Calculated properties

compound  theory  work of separation [J/m²]  shortest distance across [Å]  interface dipole [eV]
CaMgC2O6(10-11) covered by CrSBr(001)  r2SCAN+rVV10  0.20  3.07  -0.17